[r2SCAN] orthorhombic RhCo2Mn3As3 (space group Amm2): elastic constant (C44) = 68.7 GPa, elastic constant (C55) = 58.3 GPa, elastic constant (C66) = 69.7 GPa
[r2SCAN] trigonal AlGa2La3O9 (space group P-3m1): mean electron effective mass = 0.63 electron masses